DFT results

r2SCAN meta-GGA predicts that ZrMnGe (Pnma) has a shear modulus of 85.5 GPa, a Young's modulus of 207 GPa, a Poisson ratio of 0.21, a density of 7.10 g/cm³, a hydrostatic bulk modulus of 121 GPa and a universal anisotropy index of 0.22.

r2SCAN+U gives BaSrLaWO6 (P-1) a shear modulus of 47.8 GPa, a Young's modulus of 128 GPa, a Poisson ratio of 0.34, a density of 6.87 g/cm³, a hydrostatic bulk modulus of 129 GPa and a universal anisotropy index of 0.52.

r2SCAN meta-GGA predicts that Y5GeS5 (C2/m) has a shear modulus of 49.1 GPa, a Young's modulus of 120 GPa, a Poisson ratio of 0.23, a density of 4.26 g/cm³, a hydrostatic bulk modulus of 73.3 GPa and a universal anisotropy index of 0.61.

r2SCAN meta-GGA gives CeMgScN3 (Imm2) a shear modulus of 66 GPa and a Young's modulus of 171 GPa.